Computed values

With hybrid DFT (HSE06), we obtain for PdNi2Al (space group P4/mmm) (-0.5% uniaxial strain along [001]) a lowest optical phonon at the zone centre (negative if imaginary) of 154.7 cm⁻¹. With DFT (LDA), we obtain for black phosphorus (P) (+3% shear deformation between [100] and [001]) a lowest optical phonon at the zone centre (negative if imaginary) of 106.4 cm⁻¹.